| formula | symmetry | theory | logarithmic volume derivative of the magnetic moment | bulk modulus B [GPa] |
|---|---|---|---|---|
| hexagonal BaMn3Ge2 | #194 | DFT-r2SCAN | 0.46 | 56.6 |
| monoclinic Sr8SbP4 | #12 | r2SCAN+rVV10 | -0.45 | 21.1 |